r2SCAN+rVV10 run on HgIn4I2Cl2 (No. 12) finished: m*_DOS (electrons) = 1.3 m0, effective density of states in the conduction band at room temperature = 3.6e+19 cm^-3, energy difference between the first and second conduction bands = 0.30 eV, hole eff. mass = 0.22 m0, effective hole mass for density of states calculations = 0.52 m0, valence-band effective DOS at room temperature = 9.4e+18 cm^-3
r2SCAN run on rock-salt YN (Fm-3m) finished: m*_DOS (electrons) = 0.65 m0, effective density of states in the conduction band at room temperature = 1.3e+19 cm^-3, hole eff. mass = 0.51 m0, effective hole mass for density of states calculations = 1.3 m0, valence-band effective DOS at room temperature = 3.7e+19 cm^-3, splitting of the top two valence bands = 0.00 eV
r2SCAN+rVV10 run on Tl5Nb2S4Br9 (No. 71) finished: m*_DOS (electrons) = 4.6 m0, effective density of states in the conduction band at room temperature = 2.5e+20 cm^-3, energy difference between the first and second conduction bands = 0.11 eV, hole eff. mass = 2.6 m0, effective hole mass for density of states calculations = 7.1 m0, valence-band effective DOS at room temperature = 4.7e+20 cm^-3
r2SCAN+rVV10 run on C9H3Cl3N4O5 (No. 4) finished: m*_DOS (electrons) = 5.5 m0, effective density of states in the conduction band at room temperature = 3.2e+20 cm^-3, energy difference between the first and second conduction bands = 0.07 eV, hole eff. mass = 9.8 m0, effective hole mass for density of states calculations = 7.4 m0, valence-band effective DOS at room temperature = 5e+20 cm^-3
r2SCAN run on Ba3P3N7 (No. 13) finished: m*_DOS (electrons) = 3.7 m0, effective density of states in the conduction band at room temperature = 1.8e+20 cm^-3, energy difference between the first and second conduction bands = 0.31 eV, hole eff. mass = 1.7 m0, effective hole mass for density of states calculations = 4.9 m0, valence-band effective DOS at room temperature = 2.7e+20 cm^-3
r2SCAN run on RbNaCN2 (No. 13) finished: m*_DOS (electrons) = 0.67 m0, effective density of states in the conduction band at room temperature = 1.4e+19 cm^-3, energy difference between the first and second conduction bands = 0.81 eV, hole eff. mass = 3.0 m0, effective hole mass for density of states calculations = 3.3 m0, valence-band effective DOS at room temperature = 1.5e+20 cm^-3
r2SCAN+rVV10 run on CsAmCl3 (No. 127) finished: m*_DOS (electrons) = 0.25 m0, effective density of states in the conduction band at room temperature = 3.1e+18 cm^-3, energy distance to the next-lowest conduction band with the same spin orientation = 0.03 eV, energy distance to the bottom of the conduction band of opposite spin = 0.28 eV, hole eff. mass = 3.1 m0, effective hole mass for density of states calculations = 3.8 m0
r2SCAN+rVV10 run on KNa2MnS4 (No. 121) finished: m*_DOS (electrons) = 3.6 m0, effective density of states in the conduction band at room temperature = 1.7e+20 cm^-3, energy distance to the next-lowest conduction band with the same spin orientation = 0.08 eV, hole eff. mass = 3.5 m0, effective hole mass for density of states calculations = 4.8 m0, valence-band effective DOS at room temperature = 2.6e+20 cm^-3
r2SCAN+rVV10 run on C10H8F2O2 (No. 1) finished: m*_DOS (electrons) = 3.2 m0, effective density of states in the conduction band at room temperature = 1.4e+20 cm^-3, energy difference between the first and second conduction bands = 0.18 eV, hole eff. mass = 16 m0, effective hole mass for density of states calculations = 9.6 m0, valence-band effective DOS at room temperature = 7.4e+20 cm^-3
r2SCAN+rVV10 run on C14H15N3 (No. 2) finished: m*_DOS (electrons) = 5.9 m0, effective density of states in the conduction band at room temperature = 3.6e+20 cm^-3, energy difference between the first and second conduction bands = 0.19 eV, hole eff. mass = 4.3 m0, effective hole mass for density of states calculations = 5.6 m0, valence-band effective DOS at room temperature = 3.3e+20 cm^-3
r2SCAN run on RbSr2SbO5 (No. 71) finished: m*_DOS (electrons) = 0.45 m0, effective density of states in the conduction band at room temperature = 7.5e+18 cm^-3, energy difference between the first and second conduction bands = 2.30 eV, hole eff. mass = 3.6 m0, effective hole mass for density of states calculations = 8.6 m0, valence-band effective DOS at room temperature = 6.3e+20 cm^-3
r2SCAN run on Zn2Sc2O5 (No. 160) finished: m*_DOS (electrons) = 2.5 m0, effective density of states in the conduction band at room temperature = 1e+20 cm^-3, energy difference between the first and second conduction bands = 1.20 eV, hole eff. mass = 2.1 m0, effective hole mass for density of states calculations = 4.3 m0, valence-band effective DOS at room temperature = 2.2e+20 cm^-3
r2SCAN+rVV10 run on NaInGeS4 (Cmcm) finished: m*_DOS (electrons) = 0.31 m0, effective density of states in the conduction band at room temperature = 4.4e+18 cm^-3, energy difference between the first and second conduction bands = 0.33 eV, hole eff. mass = 1.7 m0, effective hole mass for density of states calculations = 2.4 m0, valence-band effective DOS at room temperature = 9.2e+19 cm^-3
r2SCAN run on CdZnGa4S8 (No. 81) finished: m*_DOS (electrons) = 0.25 m0, effective density of states in the conduction band at room temperature = 3e+18 cm^-3, energy difference between the first and second conduction bands = 0.85 eV, hole eff. mass = 1.2 m0, effective hole mass for density of states calculations = 4.2 m0, valence-band effective DOS at room temperature = 2.2e+20 cm^-3
r2SCAN+rVV10 run on K2Po (No. 225) finished: m*_DOS (electrons) = 0.26 m0, effective density of states in the conduction band at room temperature = 3.4e+18 cm^-3, energy difference between the first and second conduction bands = 3.13 eV, hole eff. mass = 11 m0, effective hole mass for density of states calculations = 40 m0, valence-band effective DOS at room temperature = 6.4e+21 cm^-3
r2SCAN run on Sn2GeF6 (P-1) finished: m*_DOS (electrons) = 1.4 m0, effective density of states in the conduction band at room temperature = 4.1e+19 cm^-3, energy difference between the first and second conduction bands = 0.43 eV, hole eff. mass = 2.1 m0, effective hole mass for density of states calculations = 3.5 m0, valence-band effective DOS at room temperature = 1.6e+20 cm^-3